DFT results

BaCaMnTe3 [No. 62] by r²SCAN+rVV10 => Cv (T = 50 K) 79.8 J/(mol K), Cv (T = 100 K) 121.8 J/(mol K), Cv (T = 200 K) 141.6 J/(mol K), Cv (T = 298 K) 145.8 J/(mol K), Cv (T = 600 K) 148.8 J/(mol K), Cv (T = 1000 K) 149.4 J/(mol K)
Na2MnCr2Se6 [No. 12] by r2SCAN => Cv (T = 50 K) 77 J/(mol K), Cv (T = 100 K) 176 J/(mol K), Cv (T = 200 K) 242 J/(mol K), Cv (T = 298 K) 258 J/(mol K), Cv (T = 600 K) 271 J/(mol K), Cv (T = 1000 K) 273 J/(mol K)
Y2Au6Al3 [No. 167] by r2SCAN => energy above hull (E_hull) 0.0 meV/atom, cohesive energy (E_coh) 4.33 eV per atom, density of states at the Fermi level 0.40 per eV per atom, band-structure Sommerfeld coefficient γ_band 10.4 mJ/(mol K²), crystal density 11.35 g/cc, formation energy with SOC -0.764 eV per atom
Ni2AgCuIn8(110) surface [No. 89], 4.6 Å thick by PBEsol+DMFT => Sommerfeld constant 17.78 mJ/(mol K²)
Rh4Zn3Sb [No. 139] by r2SCAN => energy above hull (E_hull) 0.0 meV/atom, cohesive energy (E_coh) 4.10 eV per atom, density of states at the Fermi level 0.18 per eV per atom, band-structure Sommerfeld coefficient γ_band 3.36 mJ/(mol K²), crystal density 10.73 g/cc, formation energy with SOC -0.505 eV per atom
Sc3Au4Zn2 [No. 38] by r²SCAN, quasi-harmonic to first order, at constant pressure, with the electrons' part, if any => Cp(300 K) from r2SCAN 226.8 J/(mol K)
Ni6GeAs [No. 123] by r2SCAN => energy above hull (E_hull) 34 meV/atom, cohesive energy (E_coh) 4.52 eV per atom, density of states at the Fermi level 0.56 per eV per atom, band-structure Sommerfeld coefficient γ_band 10.48 mJ/(mol K²), crystal density 9.35 g/cc
pyrochlore praseodymium ruthenate (Pr2Ru2O7) by r2SCAN => Cv (T = 50 K) 34 J/(mol K), Cv (T = 100 K) 88 J/(mol K), Cv (T = 200 K) 174 J/(mol K), Cv (T = 298 K) 218 J/(mol K), Cv (T = 600 K) 257 J/(mol K), Cv (T = 1000 K) 268 J/(mol K)
Sc7HfO4N4 [No. 123] by r²SCAN, quasi-harmonic to first order, at constant pressure, with the electrons' part, if any => Cp(300 K) from r2SCAN 323 J/(mol K)
MnPd3Au2 [No. 65] by r2SCAN => energy above hull (E_hull) 0.0 meV/atom, cohesive energy (E_coh) 4.04 eV per atom, density of states at the Fermi level 0.33 per eV per atom, band-structure Sommerfeld coefficient γ_band 4.68 mJ/(mol K²), crystal density 13.5 g/cc, formation energy with SOC -0.320 eV per atom
a-TaSiOx (Ta:Si = 93:7) by r²SCAN+rVV10 (remark: a learned potential made the glass) => vibrational entropy at 300 K 2.43 k_B per atom, zero-point energy per atom 73.7 meV/atom
ScTaRuIn [P4mm] by PBEsol+DMFT => Sommerfeld constant 9.212 mJ/(mol K²)